DFT results

Formula & Symmetry & Case & Method & Result \\
\hline
Cs4Ca2Te3S & Cm & +4.5% shear strain between [001] and [010] & DFT-LDA & strain energy 0.796 meV per atom; shear stress component 0.186 GPa \\
Sn7S2Se2Te3 & R-3m & +1.2% biaxial strain in the (0001) plane & PET-OMat-S (machine-learned potential) & strain energy 1.709 meV per atom; half-trace of the in-plane stress tensor (compression negative) 0.696 GPa \\